Formula	Symmetry	Theory	Result
PbAm2O2	I4/mmm, tetragonal	r2SCAN	ρλ product along the least favorable axis 226 ×10⁻¹⁶ Ω m²; spin polarisation of the current -54 %
Ba2NiRh3Sn4	P-4m2, tetragonal	r2SCAN	ρλ product along the least favorable axis 58.5 ×10⁻¹⁶ Ω m²